WY3O7 (No. 20) by r2SCAN+U and HSE06 -> electronic permittivity 4.20, ionic permittivity 45.7, refractive index 2.05, birefringence 0.039, reflectance below the gap 0.118, electronic polarisability 17.7 Å³ per formula unit